Computed values

Pd3Au3Te8 (R-3m)
functional: r2SCAN+rVV10
states at the Fermi level: 0.59 per eV per atom

Mg2PaNpO8 (Cmmm)
functional: r²SCAN
energy above hull: 58 meV/atom
cohesive energy: 6.16 eV/atom
density: 7.02 g/cm³
formation energy with spin-orbit coupling: -3.124 eV/atom

Ti3TaFe2 (P4/mmm)
functional: r²SCAN
mean Bader basin volume (Ti): 10.3 Å³
mean Bader basin volume (Ta): 22.5 Å³
mean Bader basin volume (Fe): 16.9 Å³

TlCuHfS3 (Cmcm)
functional: r²SCAN
mean Bader basin volume (Tl): 28.2 Å³
mean Bader basin volume (Cu): 12.2 Å³
mean Bader basin volume (Hf): 12.2 Å³
mean Bader basin volume (S): 25.4 Å³